Calculated properties

Crystal; Space group; Case; Method; Remark; Result
Mo3WS8; Imm2; neutral S vacancy (site 2 of 4), 24-atom cell; rVV10; -; theoretical ε(lowest unoccupied) − ε(highest occupied) 0.197 eV
trigonal MoSeS; P-3m1; point defect Bi_Mo (next to 6 S), 8.33% Bi-doped; HSE06; doubtful: a missing or small moment may come from starting with too little spin, or none; "theoretical ε(lowest unoccupied) − ε(highest occupied) 0.000 eV; M_tot per cell 0.000 Bohr magnetons; largest on-site spin moment 0.000 Bohr magnetons"
YPtBi; F-43m; Si substituting for Bi, 1 in 8; SCAN; -; theoretical ε(lowest unoccupied) − ε(highest occupied) 0.000 eV
WMo3Se8; Pmm2; neutral Mo-on-Se antisite (site 1 of 4), 24-atom cell; r2SCAN; -; theoretical ε(lowest unoccupied) − ε(highest occupied) 0.117 eV
monoclinic ordered Hf0.75Zr0.25Se1.25Te0.75; Pm; point defect P_Se (site 2 of 5), site fraction 1/10; PBE; -; theoretical ε(lowest unoccupied) − ε(highest occupied) 0.000 eV